DFT-r2SCAN gives ordered CdS₀.₁₂₅Se₀.₈₇₅ (P3m1, trigonal) a formation energy of -0.8 eV per atom.

DFT-r2SCAN gives CoPd3 (Pm-3m) a formation energy of 0.0 eV per atom.

SevenNet-0 (machine-learned potential) predicts that Ni₆Cu₅Al (Immm, orthorhombic) has a formation energy of -0.1 eV per atom.

DFT-r2SCAN gives MgSnSe₃ (R3̄, rhombohedral) a formation energy of -0.8 eV per atom.

DFT-r2SCAN predicts that Ta₈CN₇ (Fm3̄m, cubic) has a formation energy of -0.9 eV per atom.

DFT-r2SCAN predicts that Ga₈SnSi₇O₂₈ (P1, triclinic) has a formation energy of -2.4 eV per atom.

MACE-MPA-0 (machine-learned potential) predicts that MoMnIr₂ (P4/mmm, tetragonal) has a formation energy of -0.2 eV per atom.

r2SCAN+U predicts that Tl₃CuF₆ (I4/mmm, tetragonal) has a formation energy of -1.9 eV per atom.

TM predicts that BeCd₃Se₂Te₂ (C2, monoclinic) has a formation energy of -0.4 eV per atom.

DFT-r2SCAN gives Ni₆GaAs (P4/mmm, tetragonal) a formation energy of -0.2 eV per atom.

vdW-DF3-opt1 predicts that GaB₂P₂Sb (P3m1, trigonal) has a formation energy of 0.0 eV per atom.

r2SCAN+rVV10 gives C₁₀H₁₇N₇O₂ (P1̄, triclinic) a formation energy of -0.1 eV per atom.

DFT-PBEsol predicts that CrRh3 (Pmmn) has a formation energy of -0.1 eV per atom.

DFT-PBEsol predicts that Zr₈FeCoZn₂ (I4/mmm, tetragonal) has a formation energy of -0.2 eV per atom.

DFT-r2SCAN predicts that Ag₃(AsF₆)Cl₂ (C2/m, monoclinic) has a formation energy of -1.6 eV per atom.

r2SCAN0 predicts that C14 zirconium dialuminide has a formation energy of -0.7 eV per atom. In the lab, it shows a formation enthalpy of -40.8 kcal/mol (298 K).

r2SCANh predicts that PbLa₇GaAl₇O₂₄ (R3, rhombohedral) has a formation energy of -3.4 eV per atom.

r2SCAN+rVV10 predicts that ordered PdTe₁.₆Se₀.₄ (Cm, monoclinic) has a formation energy of -0.3 eV per atom.

PET-OMat-S (machine-learned potential) gives Ag₇Al (Fm3̄m, cubic) a formation energy of 0.0 eV per atom.

DFT-r2SCAN predicts that MnCo₃Ir₁₂ (P4/mmm, tetragonal) has a formation energy of 0.0 eV per atom.

r2SCAN+rVV10 gives PtSeO₃ (P2₁/m, monoclinic) a formation energy of -0.6 eV per atom.

DFT-r2SCAN predicts that SrHg₂CdF₈ (I4̄m2, tetragonal) has a formation energy of -2.5 eV per atom.

r2SCAN+rVV10 predicts that ordered In₂.₅Ga₀.₅O₄ (F4̄3m, cubic) has a formation energy of -1.7 eV per atom.

PET-MAD-S 1.6 (machine-learned potential) gives CdZn₃Se₂Te₂ (Pm, monoclinic) a formation energy of -0.7 eV per atom.

DFT-r2SCAN gives Y3Si2 (Immm) a formation energy of -0.7 eV per atom.

r2SCAN+D3(BJ) gives C₅H₁₀N₂Te₂ (C2/c, monoclinic) a formation energy of 0.0 eV per atom.

r2SCAN+U predicts that CeTm₂O₄ (R3̄m, rhombohedral) has a formation energy of -3.7 eV per atom.

DFT-r2SCAN predicts that Y3Au3Zn8 (C2/m) has a formation energy of -0.5 eV per atom.

SOGGA11 gives Pt3BiSb2 (Cmcm) a formation energy of -0.4 eV per atom.

DFT-r2SCAN predicts that LaSc₂Ge₄ (Immm, orthorhombic) has a formation energy of -0.8 eV per atom.

PBE+D3 predicts that orthorhombic Ruddlesden–Popper La4310 (Cmce, orthorhombic) has a formation energy of -2.4 eV per atom.

DFT-PBEsol predicts that ordered Cs₀.₂Na₀.₈Cl (Immm, orthorhombic) has a formation energy of -1.8 eV per atom.